DFT results

We ran DFT-r2SCAN on ZrNbNi2Ge4 in P4mm and found that its avg. Im ε_inter for λ from 800 to 2500 nm is 39.
When Nb2GeB in P63/mmc is calculated with DFT-r2SCAN, the avg. Im ε_inter for λ from 800 to 2500 nm is 19.
We ran DFT-r2SCAN on Sc3Rh2PtGa3 in P-62m and found that its avg. Im ε_inter for λ from 800 to 2500 nm is 41.
When YAg2 in I4/mmm is calculated with DFT-r2SCAN, the avg. Im ε_inter for λ from 800 to 2500 nm is 14.
When Ag6Ga in R-3m is calculated with DFT-r2SCAN, the avg. Im ε_inter for λ from 800 to 2500 nm is 25.
We ran DFT-r2SCAN on Ti3Ni4Zn2 in P-3m1 and found that its avg. Im ε_inter for λ from 800 to 2500 nm is 45.
We ran DFT-r2SCAN on TiCoPt2 in P4/mmm and found that its avg. Im ε_inter for λ from 800 to 2500 nm is 34.
We ran DFT-r2SCAN on Sc3NiPd2Ga3 in P-62m and found that its avg. Im ε_inter for λ from 800 to 2500 nm is 30.
When PdPtAg2 in P63/mmc is calculated with DFT-r2SCAN, the avg. Im ε_inter for λ from 800 to 2500 nm is 23.
We ran DFT-r2SCAN on Ni4CuAl5 in P4/mmm and found that its avg. Im ε_inter for λ from 800 to 2500 nm is 11.
When Hf4NbSn3 in I4/mcm is calculated with DFT-r2SCAN, the avg. Im ε_inter for λ from 800 to 2500 nm is 31.
When Y3RuGe3 in C2/m is calculated with DFT-r2SCAN, the avg. Im ε_inter for λ from 800 to 2500 nm is 27.
When Ca2Rh2Sn in P4/mbm is calculated with DFT-r2SCAN, the avg. Im ε_inter for λ from 800 to 2500 nm is 23.
We ran DFT-r2SCAN on CaMg2Au4Zn in R-3m and found that its avg. Im ε_inter for λ from 800 to 2500 nm is 45.
We ran DFT-r2SCAN on Cu2Au8Al in C2/m and found that its avg. Im ε_inter for λ from 800 to 2500 nm is 32.
When Pt6Cu5Ge in Cmmm is calculated with DFT-r2SCAN, the avg. Im ε_inter for λ from 800 to 2500 nm is 29.